First-principles data

Q: What does r²SCAN give for Hf5Mn4Rh intermetallic (space group P4/mmm, No. 123)?
A: The hafnium 5d density of states at the Fermi energy per eV per hafnium atom is 0.52, the manganese 3d density of states at the Fermi energy per eV per manganese atom is 0.78 and the rhodium 4d density of states at the Fermi energy per eV per rhodium atom is 0.34.

Q: What does r²SCAN give for Mg3Mo2Al18 intermetallic (space group Fd-3m, No. 227)?
A: The molybdenum 4d density of states at the Fermi energy per eV per molybdenum atom is 0.58 and the aluminum 3p density of states at the Fermi energy per eV per aluminum atom is 0.15.

Q: What does r²SCAN give for Ca2Ir2Ge2B (space group C2/m, No. 12)?
A: The calcium 3d density of states at the Fermi energy per eV per calcium atom is 0.21, the iridium 5d density of states at the Fermi energy per eV per iridium atom is 0.26, the germanium 4s density of states at the Fermi energy per eV per germanium atom is 0.026, the germanium 4p density of states at the Fermi energy per eV per germanium atom is 0.19 and the boron 2p density of states at the Fermi energy per eV per boron atom is 0.13.

Task: estimate the r²SCAN result for ScCoAl (space group Pnma).
Answer: scandium 3d density of states at the Fermi energy per eV per scandium atom 0.44, cobalt 3d density of states at the Fermi energy per eV per cobalt atom 0.52 and aluminum 3p density of states at the Fermi energy per eV per aluminum atom 0.31

Task: estimate the r²SCAN result for Ca2InSn intermetallic (space group P2_1/m, No. 11).
Answer: calcium 3d density of states at the Fermi energy per eV per calcium atom 0.30, indium 5s density of states at the Fermi energy per eV per indium atom 0.014, indium 5p density of states at the Fermi energy per eV per indium atom 0.58, tin 5s density of states at the Fermi energy per eV per tin atom 0.007 and tin 5p density of states at the Fermi energy per eV per tin atom 0.25

Q: What does r²SCAN give for Hf2CBi (space group P6_3/mmc, No. 194)?
A: The hafnium 5d density of states at the Fermi energy per eV per hafnium atom is 0.49, the carbon 2p density of states at the Fermi energy per eV per carbon atom is 0.064, the bismuth 6s density of states at the Fermi energy per eV per bismuth atom is 0.018 and the bismuth 6p density of states at the Fermi energy per eV per bismuth atom is 0.52.

Q: What does r²SCAN give for Y2Ag2Al3 intermetallic (space group C2/m, No. 12)?
A: The yttrium 4d density of states at the Fermi energy per eV per yttrium atom is 0.67, the silver 4d density of states at the Fermi energy per eV per silver atom is 0.057 and the aluminum 3p density of states at the Fermi energy per eV per aluminum atom is 0.30.

Task: estimate the r²SCAN result for calcium nickel platinum germanide (Ca2Ni4PtGe3) (space group P-4m2, No. 115).
Answer: calcium 3d density of states at the Fermi energy per eV per calcium atom 0.38, nickel 3d density of states at the Fermi energy per eV per nickel atom 0.90, platinum 5d density of states at the Fermi energy per eV per platinum atom 0.76, germanium 4s density of states at the Fermi energy per eV per germanium atom 0.059 and germanium 4p density of states at the Fermi energy per eV per germanium atom 0.56